Simulation summary

compound & space group & functional & remark & result \\
\hline
CaGeF$_6$ & Fm$\bar{3}$m, cubic & r2SCAN meta-GGA & - & net moment per formula unit 0.00 μB \\
Cd$_3$Li$_2$GeTe$_3$Se$_3$ & P1, triclinic & r2SCAN meta-GGA & - & net magnetic moment 0.00 μB per formula unit \\
NiHf$_2$ & C2/m, monoclinic & r2SCAN meta-GGA & - & total spin moment per formula unit 0.00 μB \\
MgSe2 & Pnnm & r²SCAN+rVV10 & - & net magnetic moment 0.00 μB/formula unit \\
tetragonal Cs$_{2}$AgSrF$_{6}$ & I4/mmm & r2SCAN meta-GGA & - & total magnetic moment per formula unit 0.00 μB \\
Ba2CaLaSb3 & P3c1 & r²SCAN+rVV10 & - & total spin moment 0.00 μB/formula unit \\
Fe$_8$Zr$_2$SiGe$_3$ & Amm2, orthorhombic & HISS & doubtful: the cell isn't fully relaxed; another spin order may be lower & net moment per formula unit 23.41 μB \\
Rh$_6$Ta$_7$B$_8$ & P6/m, hexagonal & r2SCAN meta-GGA & - & net magnetic moment 0.00 μB per formula unit \\
MgB$_2$Se$_4$ & I$\bar{4}$, tetragonal & r²SCAN+rVV10 & - & total magnetic moment 0.00 μB/formula unit \\
Zn$_8$Pt$_2$Co & Immm, orthorhombic & r2SCAN meta-GGA & - & total spin moment per formula unit 0.00 μB \\
Mg2W3O8 & P63mc & r²SCAN+U & - & net moment m per formula unit 0.00 Bohr magnetons \\
InSbSe$_3$ & Pnma, orthorhombic & HSE06+D3 & - & net moment per formula unit 0.00 μB \\